compound & space group & functional & remark & result \\
\hline
cubic CaF2 & - & r2SCAN & - & magnetic moment 0.00 μB per formula unit \\
LaPdAl & Pnma, no. 62 & r2SCAN & - & net magnetic moment 0.00 μB/formula unit \\
GeTa2Te4 & P21/c & r2SCAN & - & magnetic moment 0.00 μB per formula unit \\
MgTi5Pd6 & Immm, no. 71 & r2SCAN & - & total spin moment per formula unit 0.00 μB \\
Ni2CoPd & P-6m2, no. 187 & LDA & another spin order may be lower & total spin moment per formula unit 3.32 μB \\
WB & P63/mmc, no. 194 & r2SCAN & - & net moment per formula unit 0.00 μB \\
Ta7Nb8PbC16 & P-1, no. 2 & r2SCAN & - & net moment per formula unit 0.00 μB \\
Li5La3 & P4/mmm, no. 123 & r2SCAN & - & magnetic moment 0.00 μB/formula unit \\
Pt10As3Te17 & P-1, no. 2 & r2SCAN & - & magnetic moment per formula unit 0.00 μB \\
Y2ZnTe & Cmcm, no. 63 & optB86b-vdW & - & net magnetic moment 0.00 μB per formula unit \\
MgCrVO4 & Imma, no. 74 & r2SCAN & - & total magnetic moment 1.00 μB/formula unit \\
SrNi2Nb2O9 & Aea2 & PBE+U & another spin order may be lower & total spin moment 6.01 μB/formula unit \\
Ge2Ni2O5 & P-3m1, no. 164 & rev-vdW-DF2 & another spin order may be lower & magnetic moment 2.28 μB per formula unit \\
Sr2ZnRhO6 & P21/c & r2SCAN & - & net moment per formula unit 0.00 μB \\
LiB3O5 & P21, no. 4 & r2SCAN & - & net magnetic moment 0.00 μB per formula unit \\
IrPd5 & Cmmm, no. 65 & r2SCAN & - & total magnetic moment per formula unit 1.37 μB \\
L12 FePt3 & Pm-3m & r2SCAN+SOC & not the ground state & total spin moment per formula unit 4.62 μB \\
BeGaB3O7 & C2/m, no. 12 & HSE06 & - & total magnetic moment 0.00 μB/formula unit \\
NbVMo2F12 & I4/mmm, no. 139 & r2SCAN & not the ground state; doubtful: two programs disagree under PBEsol & net moment per formula unit 7.50 μB \\
Mn5Hg & Cmmm, no. 65 & PBEsol & another spin order may be lower & total magnetic moment per formula unit 3.27 μB \\
CuNiF6 & P21/c, no. 14 & r2SCAN+U & - & total magnetic moment 1.00 μB/formula unit \\
YCr2S4 & Imma, no. 74 & r2SCAN & - & net moment 0.00 μB/formula unit \\
Ni3Zn & I4/mmm, no. 139 & r2SCAN & - & total magnetic moment per formula unit 1.55 μB \\
ZrPt6Sn & P4/mmm & r2SCAN+rVV10 & - & magnetic moment 0.00 μB per formula unit \\
Rh3Pb2S2 & R-3m & r2SCAN & - & total spin moment 0.00 μB per formula unit \\
BaSrFe2S6 & Fm-3m & r2SCAN & another spin order may be lower & net moment per formula unit 8.54 μB \\
Na3Pd4H9 & R-3m, no. 166 & r2SCAN & - & magnetic moment 0.00 μB per formula unit \\
GdCu2O4 & I41/a, no. 88 & HSE06 & other calculations of this phase find no net moment & net magnetic moment 8.00 μB/formula unit \\
Cu2HfIn & P63/mmc, no. 194 & r2SCAN & - & total spin moment 0.00 μB per formula unit \\
Sc3AsSe6 & F222, no. 22 & r2SCAN+rVV10 & - & magnetic moment per formula unit 0.00 μB \\
Rb2HfF6 & C2/c, no. 15 & r2SCAN & - & total magnetic moment per formula unit 0.00 μB \\
Co2NbMoS6 & P63/mmc, no. 194 & r2SCAN+rVV10 & - & total magnetic moment per formula unit 0.00 μB \\